{"formula": "Y4Fe4Co12B3C", "sg": "P-6m2", "xc": "r2SCAN", "net moment per formula unit [μB]": 0.00}
{"formula": "Ba3Ga3TaSi2O14", "sg": "P321", "xc": "r2SCAN", "net moment per formula unit [μB]": 0.00}
{"formula": "SnAs", "sg": "C2/m", "xc": "HSE06", "net moment per formula unit [μB]": 0.00}
{"formula": "KOH", "sg": "P21/c", "xc": "optB86b-vdW", "net moment per formula unit [μB]": 0.00}
{"formula": "Tl2CuSbSe3", "sg": "P213", "xc": "r²SCAN+rVV10", "net moment per formula unit [μB]": 0.00}
{"formula": "cubic ZrOS", "xc": "r2SCAN", "net moment per formula unit [μB]": 0.00}
{"formula": "HfMnAuRh", "sg": "F-43m", "xc": "OFR2", "remark": "another spin order may be lower", "net moment per formula unit [μB]": 4.50}
{"formula": "OsSi4As4", "sg": "P1", "xc": "r2SCAN", "net moment per formula unit [μB]": 0.00}
{"formula": "TiCo2Al", "sg": "P4/mmm", "xc": "PBEsol", "remark": "another spin order may be lower", "net moment per formula unit [μB]": 0.76}
{"formula": "LiBiS2", "sg": "I41/amd", "xc": "r2SCAN", "net moment per formula unit [μB]": 0.00}
{"formula": "La4PtSe3", "sg": "Cmmm", "xc": "r²SCAN+rVV10", "net moment per formula unit [μB]": 0.00}
{"formula": "BeFe2O4", "sg": "Pnma", "xc": "r2SCAN", "net moment per formula unit [μB]": 0.00}